We ran DFT-r2SCAN on Ag<sub>3</sub>S<sub>4</sub>Sb (space group Pmn2<sub>1</sub>, No. 31) and found that its isochoric heat capacity (50 K) is 82.4 J/(mol K), its isochoric heat capacity (100 K) is 130.4 J/(mol K), its isochoric heat capacity (200 K) is 172.8 J/(mol K), its isochoric heat capacity (298 K) is 186.4 J/(mol K), its isochoric heat capacity (600 K) is 196.0 J/(mol K) and its isochoric heat capacity (1000 K) is 198.4 J/(mol K).

When fluorite-type AuGa<sub>2</sub> is calculated with DFT-r2SCAN, the isochoric heat capacity (50 K) is 33.3 J/(mol K), the isochoric heat capacity (100 K) is 57.9 J/(mol K), the isochoric heat capacity (200 K) is 69.9 J/(mol K), the isochoric heat capacity (298 K) is 72.6 J/(mol K), the isochoric heat capacity (600 K) is 74.4 J/(mol K) and the isochoric heat capacity (1000 K) is 74.7 J/(mol K).

When Mg<sub>6</sub>SiSn<sub>2</sub> (space group Immm, No. 71) is calculated with DFT-r2SCAN, the isochoric heat capacity (50 K) is 49.5 J/(mol K), the isochoric heat capacity (100 K) is 128.7 J/(mol K), the isochoric heat capacity (200 K) is 191.7 J/(mol K), the isochoric heat capacity (298 K) is 208.8 J/(mol K), the isochoric heat capacity (600 K) is 220.5 J/(mol K) and the isochoric heat capacity (1000 K) is 223.2 J/(mol K).

When O<sub>6</sub>Pt<sub>3</sub>Zn (space group Cmmm, No. 65) is calculated with DFT-r2SCAN, the isochoric heat capacity (50 K) is 30 J/(mol K), the isochoric heat capacity (100 K) is 75 J/(mol K), the isochoric heat capacity (200 K) is 140 J/(mol K), the isochoric heat capacity (298 K) is 182 J/(mol K), the isochoric heat capacity (600 K) is 228 J/(mol K) and the isochoric heat capacity (1000 K) is 241 J/(mol K).

We ran DFT-r2SCAN on D03 TaW<sub>3</sub> and found that its isochoric heat capacity (50 K) is 24.0 J/(mol K), its isochoric heat capacity (100 K) is 64.4 J/(mol K), its isochoric heat capacity (200 K) is 88.8 J/(mol K), its isochoric heat capacity (298 K) is 94.8 J/(mol K), its isochoric heat capacity (600 K) is 98.4 J/(mol K) and its isochoric heat capacity (1000 K) is 99.2 J/(mol K).

We ran DFT-r2SCAN on Al4C2SeS (space group I-4) and found that its isochoric heat capacity (50 K) is 14.4 J/(mol K), its isochoric heat capacity (100 K) is 55.2 J/(mol K), its isochoric heat capacity (200 K) is 116.8 J/(mol K), its isochoric heat capacity (298 K) is 148.8 J/(mol K), its isochoric heat capacity (600 K) is 183.2 J/(mol K) and its isochoric heat capacity (1000 K) is 193.6 J/(mol K).

When B<sub>2</sub>Mg<sub>3</sub>MnO<sub>8</sub> (space group C2/m, No. 12) is calculated with r²SCAN+U, the isochoric heat capacity (50 K) is 10 J/(mol K), the isochoric heat capacity (100 K) is 57 J/(mol K), the isochoric heat capacity (200 K) is 161 J/(mol K), the isochoric heat capacity (298 K) is 223 J/(mol K), the isochoric heat capacity (600 K) is 301 J/(mol K) and the isochoric heat capacity (1000 K) is 329 J/(mol K).

When B<sub>2</sub>NiO<sub>6</sub>Sr<sub>2</sub> (space group C2/m, No. 12) is calculated with r²SCAN+U, the isochoric heat capacity (50 K) is 29 J/(mol K), the isochoric heat capacity (100 K) is 87 J/(mol K), the isochoric heat capacity (200 K) is 153 J/(mol K), the isochoric heat capacity (298 K) is 188 J/(mol K), the isochoric heat capacity (600 K) is 239 J/(mol K) and the isochoric heat capacity (1000 K) is 260 J/(mol K).